DFT results

- orthorhombic MoCu (Amm2, No. 38): PET-OMat-S (machine-learned potential) volume of the unit cell 224.0 Å³, number of atoms in the cell 16, volume per atom 14.00 Å³
- hexagonal CsBrF2 (P63/mmc, No. 194): DFT (PBEsol) unit cell volume 245.4 Å³, number of atoms in the cell 8
- tetragonal TaTiC2 (P4/mmm, No. 123): r2SCAN+D3(BJ)-ATM unit cell volume (Z = 1) 42.35 Å³
- Ag3Sn4 (I4/mmm): DFT (PBEsol) unit cell volume 309.6 Å³, number of formula units Z 2, volume per atom 22.11 Å³
- Co3Ni3Al5Ge (Cmm2): MACE-MPA-0 (machine-learned potential) unit-cell volume 284.5 Å³, number of atoms in the cell 24
- tetragonal HfZr2N3 (I4/mmm, No. 139): DFT (PBEsol) unit-cell volume (12 atoms) 139.8 Å³
- rhombohedral GaN (R3m, No. 160): PET-MAD-S 1.6 (machine-learned potential) unit cell volume (hexagonal axes) 341.2 Å³, number of formula units Z 15
- monoclinic SrCa2Mg2 (P21/m, No. 11): r2SCAN meta-GGA volume of the conventional unit cell (10 atoms) 360.1 Å³
- orthorhombic PtNiSi2 (Pmn21, No. 31): SevenNet-0 (machine-learned potential) volume of the unit cell (8 atoms) 110.3 Å³
- orthorhombic Cs4AsF3 (Cmcm, No. 63): r2SCAN+rVV10 volume of the unit cell (32 atoms) 934.4 Å³
- NaCdBi (F-43m): AM05 cell volume (Z = 4) 356.3 Å³
- Li3Tl (Pm-3m): r2SCAN meta-GGA unit cell volume (Z = 1) 76.16 Å³